First-principles data

Formula  Space group  System  Method  Remark  Result  experiment
SnWMoS6  #8  +2% axial strain in the [010] direction  MACE-MPA-0+D3(BJ) (machine-learned potential)  -  energy relative to the unstrained structure 4.327 meV atom⁻¹; axial stress under uniaxial loading (tensile positive) 3.530 GPa  -
PdGeS3  C2/m  Ge on Pd's site  r2SCAN+rVV10 with HSE06 band edges  further charges may be stable  ZPL of the conduction-band-to-defect transition (initial charge state +1) 1.37 eV; reorganization energy for electron capture by the q = +1 defect 0.16 eV; average phonon energy for electron capture in charge state +1 29 meV; lower limit on the Huang–Rhys factor for electron capture by a center of charge +1 5.5; classical electron capture barrier for charge state +1 2.25 eV; peak photon energy emitted if electron capture by the +1 charge state is radiative 1.20 eV  -
(01-1) Ag4SnSe5 surface  #2  -  r2SCAN+rVV10  -  surface energy σ 0.27 J m-2  -
amorphous TiO2–Ta2O5–ZrO2 (57.5 mol% TiO2, 14.9 mol% Ta2O5, 27.6 mol% ZrO2)  -  -  r2SCAN+rVV10  a learned potential made the glass; this method failed its lab check; its conductivities tend to be low  AF thermal conductivity at 600 K 1.13 W/(m K)  -
Ni2RuIr  I-4m2  -  r²SCAN  -  formation energy from the elements 0.01 eV/atom  -
Mg3Zn2Ga9  #71  -  r²SCAN  -  density of states at the Fermi energy 0.32 per eV per atom  -
(001) ErPt surface  #62  -  r²SCAN  -  surface energy σ 1.35 J m-2  -
LaPuH2I4  #187  -  r2SCAN+rVV10  -  hole effective density of states (Nv) at room temperature 8.4e+20 per cm³; separation of the two highest valence bands in the VBM spin channel 0.15 eV; splitting between the highest spin-up and highest spin-down valence states 1.28 eV  -
ordered Hf0.5Ti0.5Ag2  #123  -  r²SCAN  -  ω_p 2.82 eV; root-mean-square Fermi velocity 3.92 ×10⁵ m/s; bulk resistivity × electron mean free path 26.1 ×10⁻¹⁶ Ω m²; minimum plasma frequency 2.10 eV; maximum Drude plasma frequency 3.11 eV; ρ_0λ along the best axis 21.3 ×10⁻¹⁶ Ω m²  -
orthorhombic perovskite calcium manganese oxide  -  -  r2SCAN+U  -  largest magnetic moment from the spin density integrated over an atomic sphere 2.53 μ_B; avg. spin splitting (VBM − 1 eV to VBM) 0.021 eV; mean spin splitting ⟨ΔE_s⟩ of the empty bands (lowest 1 eV) 0.011 eV; stabilization energy of the best altermagnetic state over the best competing magnetic state 0.4 meV per magnetic atom  ordered moment 2.75 μB (orthorhombic perovskite, for Mn)
Y4GaC2Bi  #187  -  r²SCAN  -  N(E_F) with SOC 0.20 per eV per atom  -
CuV3O8  #8  -  r²SCAN  -  11 component of the elastic stiffness tensor in Voigt notation 150 GPa; 12 component of the elastic stiffness tensor in Voigt notation 146 GPa; 13 component of the elastic stiffness tensor in Voigt notation 67.4 GPa; 22 component of the elastic stiffness tensor in Voigt notation 220 GPa; 23 component of the elastic stiffness tensor in Voigt notation 54.9 GPa; 33 component of the elastic stiffness tensor in Voigt notation 57.8 GPa  -